Calculated properties

Pb2Zn5S7 (R3m); MS1 (remark: doubtful: it includes the strain energy of another functional's geometry); formation energy from the elements: -0.61 eV/atom
Si(111) [Fd-3m] with a MgGeP2(110) [I-42d] overlayer; r2SCAN+rVV10; shortest nearest-neighbour distance across the interface: 2.23 Å
La2EuS4 (I-42d), at T = 600 K; r²SCAN; phonon thermal conductivity along the a axis: 1.1 W/(m K); lattice contribution to the b-axis thermal conductivity: 1.1 W/(m K); κ_lat (c axis): 1.1 W/(m K)
CsRb2IrBr6 (Pmmn); r2SCAN+rVV10; Cs-site Vzz: 3.67 ×10²¹ V/m²; quadrupole asymmetry parameter for cesium: 0.41; absolute value of eQV_zz/h at the cesium nucleus: 0.305 MHz; highest NQR transition frequency for Cs: 0.064 MHz; Rb-site Vzz: 2.59 ×10²¹ V/m²; quadrupole asymmetry parameter for rubidium: 0.53